First-principles data

monoclinic Cs$_2$Tl$_5$SbF$_{10}$ (Cm)
functional: r2SCAN+rVV10
volume per atom: 22.0 Å³/atom